{"formula": "orthorhombic Mg5Pd6Sn", "sg": "Cmmm, orthorhombic", "xc": "r²SCAN", "DOS(EF) (with SOC) [per eV per atom]": 0.36}
{"formula": "monoclinic Hf4Ti2Al3C3", "sg": "C2/c, monoclinic", "xc": "r²SCAN", "DOS(EF) (with SOC) [per eV per atom]": 0.31, "spin-orbit-corrected cohesive energy E_coh [eV atom⁻¹]": 6.35}
{"formula": "tetragonal Ba2Pd4Zn3Sn", "sg": "P-4m2, tetragonal", "xc": "r²SCAN", "DOS(EF) (with SOC) [per eV per atom]": 0.50}
{"formula": "trigonal Pd7Pt4Cu", "sg": "P-3m1, trigonal", "xc": "r²SCAN", "DOS(EF) (with SOC) [per eV per atom]": 1.48}
{"formula": "hexagonal Mg14SnSb", "sg": "P-6m2, hexagonal", "xc": "r²SCAN", "DOS(EF) (with SOC) [per eV per atom]": 0.38}
{"formula": "orthorhombic Ba3Bi5", "sg": "Fdd2, orthorhombic", "xc": "r2SCAN+rVV10", "DOS(EF) (with SOC) [per eV per atom]": 0.44}
{"formula": "hexagonal HfMnB4", "sg": "P6/mmm, hexagonal", "xc": "r²SCAN", "DOS(EF) (with SOC) [per eV per atom]": 0.12, "spin-orbit-corrected cohesive energy E_coh [eV atom⁻¹]": 6.34}
{"formula": "orthorhombic ordered Hf0.5Ti1.5Ni", "sg": "Cmcm, orthorhombic", "xc": "r²SCAN", "DOS(EF) (with SOC) [per eV per atom]": 0.89, "spin-orbit-corrected cohesive energy E_coh [eV atom⁻¹]": 5.12}